Simulation summary

We ran r²SCAN on tetragonal Be1 P2 Si1 [I-42d, No. 122] and found that its r2SCAN λep at a hole doping of 0.1 h⁺/atom is 0.48, its r2SCAN logarithmically averaged phonon energy ħω_log at a doping of 0.1 holes per atom is 34.2 meV, its superconducting Tc from an anisotropic r2SCAN calculation at a hole concentration of 0.1 per atom is 3.5 K and its superconducting Tc at 0.1 holes/atom (r2SCAN) is 3.5 K.